DFT results

Calculations on the 193Ir Mössbauer effect in HfTi2Ir2In3 [Amm2] with r2SCAN yield an isomer shift against Ir metal (Ir) of 1.42 mm/s. With r2SCAN, we obtain for the 193Ir Mössbauer effect in MgIrSn3 [C2/m] an isomer shift against Ir metal (Ir) of -0.06 mm/s. Calculations on the 193Ir Mössbauer effect in Mg2CoIrGe2 [Ibam] with r2SCAN yield an isomer shift against Ir metal (Ir) of -0.32 mm/s. With r2SCAN, we obtain for the 193Ir Mössbauer effect in Sr3IrN3 [P6_3/m] an isomer shift against Ir metal (Ir) of 1.92 mm/s. With r2SCAN, we obtain for the 193Ir Mössbauer effect in Zr5IrCu4 [P4/mmm] an isomer shift against Ir metal (Ir) of 1.85 mm/s. With r2SCAN, we obtain for the 193Ir Mössbauer effect in KIr2F11 [I4/mcm] an isomer shift against Ir metal (Ir) of -0.54 mm/s.